{"formula": "Na2SrSeS", "sg": "P3m1", "case": "3 + 3 superlattice", "xc": "WC", "remark": "doubtful: it includes the strain energy of another functional's geometry", "E_f [eV/atom]": -1.57}
{"formula": "strontium hafnium titanium oxide Sr3HfTi2O9", "sg": "P-3m1", "xc": "r2SCAN", "mean energy of the longitudinal polar phonons [meV]": 79}
{"formula": "Ba4OF6", "sg": "P42/nmc", "xc": "r²SCAN+rVV10", "rigidity modulus [GPa]": 20, "modulus of elasticity [GPa]": 55}
{"formula": "yttrium gold telluride YAuTe2", "sg": "R-3m", "xc": "HSE06", "wavenumber of the lowest-lying optical phonon at the Brillouin zone centre (negative if imaginary) [cm-1]": 45.28}
{"formula": "Zr/GaP(001) Schottky contact", "xc": "r2SCAN", "interfacial energy [J m-2]": -1.84}
{"formula": "Mo4Rh8Co3Ni intermetallic", "sg": "Cm", "case": "-1% (010) biaxial strain", "xc": "HSE06", "net magnetization [Bohr magnetons per atom]": 0.44}
{"formula": "Ga4NPAs2", "sg": "P-42m", "xc": "GFN1-xTB (tight binding)", "wavenumber of the lowest-lying optical phonon at the Brillouin zone centre (negative if imaginary) [cm-1]": 72.22}
{"formula": "NdTbCu2O2Se2", "sg": "P4mm", "xc": "r2SCAN", "remark": "4f levels left out", "E_hull [meV/atom]": 7, "mass density [g/cm^3]": 7.58}
{"formula": "MgAuP", "sg": "P3m1", "xc": "r2SCAN", "mean net atomic charge of Mg from Bader analysis [e]": 1.65, "mean net atomic charge of Au from Bader analysis [e]": -0.64, "mean net atomic charge of P from Bader analysis [e]": -1.01}
{"formula": "A15 Cr3Ge", "xc": "PBEsol+DMFT", "largest lasting magnetic moment of any d shell in the paramagnetic regime [μB]": 0.183, "maximum short-time (τ = 0) d-shell moment [μB]": 1.961, "mass enhancement factor": 1.284}
{"formula": "CsCuRu2O8", "sg": "R-3", "xc": "r²SCAN+U", "DOS at the Fermi level [per eV per atom]": 0.34}
{"formula": "Ag2SiTe3", "sg": "Cc", "xc": "r²SCAN+rVV10 shifted to the HSE06 gap", "calculated blueshift of the absorption onset from the bandgap [eV]": 0.12, "direct absorption onset at α = 10 μm⁻¹ [eV]": 1.62, "α_dir(589 nm) [per μm]": 17, "theoretical maximum power conversion efficiency of a 0.5 μm thick solar cell from direct absorption [%]": 30.1}
{"formula": "spinel Y2MgS4", "sg": "Fd-3m", "xc": "r2SCAN", "average second-order on-site IFC of Y atoms [N/m]": 147, "average second-order on-site IFC of Mg atoms [N/m]": 82, "average second-order on-site IFC of S atoms [N/m]": 108}
{"formula": "zirconium ruthenium oxide Zr6RuO", "sg": "P-1", "xc": "r2SCAN", "partial DOS of Zr 4d states at E_F per eV and Zr atom": 0.51, "partial DOS of Ru 4d states at E_F per eV and Ru atom": 0.20, "partial DOS of O 2p states at E_F per eV and O atom": 0.022}
{"formula": "Sc2Mg3Ni2 intermetallic", "sg": "Cmmm", "xc": "r²SCAN with the coupling to phonons", "Sommerfeld coefficient γ (r2SCAN, SOC-corrected where applicable) [mJ/(mol K²)]": 10.64}
{"formula": "silver aluminum tin sulfide AgAlSnS4", "sg": "Imma", "xc": "r2SCAN", "E_hull [meV/atom]": 17, "E_coh per atom [eV/atom]": 3.79, "mass density [g/cm^3]": 4.39, "formation energy E_f calculated with spin–orbit coupling (SOC) [eV/atom]": -0.713}